Fe2RhPd3 [Cmmm] by r2SCAN → Fe local moment 3.47 μB, Rh local moment 0.94 μB
YZrAs [P4/nmm] by r2SCAN → Y local moment 0.18 μB, Zr local moment 0.08 μB
SrFeNpO5 [C2/c] by r2SCAN+U → Fe local moment 3.29 μB, Np local moment 1.10 μB
Na5GdMo4O16 [I41/a] by r2SCAN → Gd local moment 6.89 μB